{"compound": "CuAgRhI6", "space_group": "R3, #146", "method": "PBEsol+DMFT", "Sommerfeld parameter γ [mJ/(mol K²)]": 28.026}
{"compound": "LuNiSi2", "space_group": "Cmcm, #63", "method": "PBEsol+DMFT", "Sommerfeld parameter γ [mJ/(mol K²)]": 5.904}
{"compound": "1T-NbSe2", "measured": "NbSe2 (P63/mmc): Sommerfeld coefficient 20.49 mJ/(mol K²)", "method": "PBEsol+DMFT", "Sommerfeld parameter γ [mJ/(mol K²)]": 5.004}
{"compound": "CaPbHfNbO6", "space_group": "P4/nmm, #129", "method": "PBEsol+DMFT", "Sommerfeld parameter γ [mJ/(mol K²)]": 15.19}
{"compound": "Ti3Ru2Ir", "space_group": "I4/mmm, #139", "system": "+2.4% biaxial strain in the (001) plane", "method": "PBEsol+DMFT", "Sommerfeld parameter γ [mJ/(mol K²)]": 12.528}
{"compound": "HfTi2AlN", "space_group": "Cmcm, #63", "method": "PBEsol+DMFT", "Sommerfeld parameter γ [mJ/(mol K²)]": 6.675}
{"compound": "Co4LiGaGe2", "space_group": "P4/nmm", "system": "2 + 2 superlattice", "method": "PBEsol+DMFT", "Sommerfeld parameter γ [mJ/(mol K²)]": 18.992}
{"compound": "Fe5B2Si", "space_group": "I4/mcm, #140", "system": "at 6 GPa", "method": "PBEsol+DMFT", "Sommerfeld parameter γ [mJ/(mol K²)]": 63.848}
{"compound": "NiSiP", "space_group": "F-43m", "method": "PBEsol+DMFT", "Sommerfeld parameter γ [mJ/(mol K²)]": 4.050}
{"compound": "Pd3In", "space_group": "Pm-3m", "system": "-1% uniaxial strain along [001]", "method": "PBEsol+DMFT", "Sommerfeld parameter γ [mJ/(mol K²)]": 4.900}
{"compound": "Hf2FeN2", "space_group": "I4/mmm, #139", "method": "PBEsol+DMFT", "Sommerfeld parameter γ [mJ/(mol K²)]": 10.490}
{"compound": "Ta3NbO5", "space_group": "Cm, #8", "method": "PBEsol+DMFT", "Sommerfeld parameter γ [mJ/(mol K²)]": 6.372}
{"compound": "TaNb2W6Al3", "space_group": "Immm, #71", "method": "PBEsol+DMFT", "Sommerfeld parameter γ [mJ/(mol K²)]": 27.00}
{"compound": "ZrTiSi2", "space_group": "Amm2, #38", "method": "PBEsol+DMFT", "Sommerfeld parameter γ [mJ/(mol K²)]": 3.532}
{"compound": "La2Ni2Sn", "space_group": "Immm", "method": "PBEsol+DMFT", "Sommerfeld parameter γ [mJ/(mol K²)]": 8.170}
{"compound": "CrB-type VB", "space_group": "Cmcm", "method": "PBEsol+DMFT", "Sommerfeld parameter γ [mJ/(mol K²)]": 1.820}